First-principles data

## Rb2K4O3 in Cmcm
r2SCAN results
D_calc: 3.02 g cm⁻³
cohesion energy: 2.62 eV atom⁻¹

## Cs3TaSe4 in No. 62, As_{Se} defect
r²SCAN+rVV10 results
room-temperature spectral width of the acceptor emission: 0.35 eV
Huang-Rhys factor of the defect: 18.3